First-principles data

Task: estimate the mBJ result for NaZrPO5 (space group C2/c) (+3.6% biaxial strain parallel to (001)) (remark: doubtful).
Answer: extinction coefficient κ (λ = 193 nm) 1.289